First-principles data

Compound, Space group, Functional, ΔEf [eV per atom], measured
TiNbSi, P-62m, r²SCAN, -0.72, -
Sr2Pd6Bi, C2/m, r²SCAN, -0.51, -
Ba2GeTe4, Ama2, HSE, -1.22, -
cementite (iron carbide), -, r²SCAN, 0.16, formation enthalpy 21 kJ/mol (cementite)